Computed values

compound & symmetry & functional & result \\
\hline
Y2AgNiO5 & C2/m & r2SCAN+U & unit cell volume (Z = 2) 256.5 Å³; volume per atom 14.25 Å³ \\
Hf$_3$TiP$_4$ (hafnium titanium phosphide) & P3m1 & DFT (LDA) & volume of the conventional unit cell 132.7 Å³; number of formula units Z 1; volume per atom 16.59 Å³ \\